First-principles data

TcTa6GaLa8O32 [#1] by r2SCANh → unit-cell volume (48 atoms) 647.5 Å³
NbTi2MoC4 [Cmm2] by DFT-PBE → volume of the unit cell (16 atoms) 175.0 Å³, volume per atom 10.94 Å³
CaClI [#156] by rVV10 → volume of the conventional unit cell (3 atoms) 99.83 Å³
WZrN2 [#166] by DFT-PBEsol → conventional cell volume (hexagonal axes, 12 atoms) 129.4 Å³, volume per atom 10.78 Å³
SrGe3Si [I4mm] by MS-PBEl → volume of the unit cell 221.9 Å³, number of formula units Z 2, volume per atom 22.19 Å³
SnSi5 [#156] by DFT-r2SCAN → unit cell volume 133.9 Å³, number of formula units Z 1
TiZrPb2O6 [#44] by MACE-MPA-0 (machine-learned potential) → unit cell volume (20 atoms) 281.9 Å³
Li6P2Te3Se5 [#1] by DFT-r2SCAN → unit-cell volume 410.4 Å³, number of formula units Z 1, volume per atom 25.65 Å³
Ni3WTi4 [#123] by DFT-r2SCAN → unit cell volume 112.2 Å³, number of formula units Z 1
CoIrScSi [#216] by DFT-PBEsol → cell volume 215.4 Å³, number of atoms in the cell 16
ZrScAsTe [#186] by DFT-r2SCAN → conventional cell volume (8 atoms) 180.6 Å³
HfZn3Al2Ga [C2/m] by HSEsol → cell volume (14 atoms) 247.8 Å³
Mg3SrS4 [#123] by DFT-PBEsol → conventional cell volume 161.1 Å³, number of formula units Z 1
WSSe [#160] by DFT (LDA) → unit cell volume (hexagonal axes, 9 atoms) 164.3 Å³
InSc2N3 [#12] by PET-OMAD-S (machine-learned potential) → unit cell volume (Z = 4) 278.9 Å³, volume per atom 11.62 Å³
alpha-Sm [#166] by B3LYP → volume of the unit cell (hexagonal axes) 318.9 Å³, number of atoms in the cell 9